DFT results

compound & space group & functional & result \\
\hline
Al₄CuNiTa₄ & #38 & PBEsol+DMFT & electronic heat capacity coefficient γ 14.06 mJ/(mol K²) \\
FePd₄V & #47 & r2SCAN & energy above hull 32 meV/atom; cohesive energy 4.51 eV/atom; states at Fermi level 0.67 per eV per atom; unenhanced Sommerfeld coefficient 9.48 mJ/(mol K²); density 10.3 g/cm³ \\
Mn(C4H4N2)2(SeCN)2 & C2/m & r2SCAN+rVV10 & isochoric heat capacity (50 K) 94 J/(mol K); isochoric heat capacity (100 K) 165 J/(mol K); isochoric heat capacity (200 K) 243 J/(mol K); isochoric heat capacity (298 K) 308 J/(mol K); isochoric heat capacity (600 K) 456 J/(mol K); isochoric heat capacity (1000 K) 551 J/(mol K) \\
Ru₇Si₆Zr₄ & #229 & r2SCAN & energy above hull 46 meV/atom; cohesive energy 6.41 eV/atom; states at Fermi level 0.51 per eV per atom; unenhanced Sommerfeld coefficient 20.4 mJ/(mol K²); density 7.97 g/cm³ \\
CaRe₃(OH)₃S₄·3H₂O & #147 & r2SCAN+rVV10 & vibrational entropy (50 K) 32 J/(mol K); vibrational entropy (100 K) 97 J/(mol K); vibrational entropy (200 K) 246 J/(mol K); vibrational entropy (298 K) 375 J/(mol K); vibrational entropy (600 K) 656 J/(mol K); vibrational entropy (1000 K) 892 J/(mol K) \\
CNbSc & #59 & r2SCAN & energy above hull 0.0 meV/atom; cohesive energy 6.63 eV/atom; states at Fermi level 0.30 per eV per atom; unenhanced Sommerfeld coefficient 2.16 mJ/(mol K²); density 5.29 g/cm³ \\
AgAlO₈Si₃ & #2 & r2SCAN & isochoric heat capacity (50 K) 43 J/(mol K); isochoric heat capacity (100 K) 88 J/(mol K); isochoric heat capacity (200 K) 159 J/(mol K); isochoric heat capacity (298 K) 207 J/(mol K); isochoric heat capacity (600 K) 277 J/(mol K); isochoric heat capacity (1000 K) 306 J/(mol K) \\
Cu₂Fe₃O₂₄P₆Ti & #1 & r2SCAN+U & energy above hull 54 meV/atom; states at Fermi level 0.12 per eV per atom; unenhanced Sommerfeld coefficient 10.4 mJ/(mol K²); density 3.50 g/cm³ \\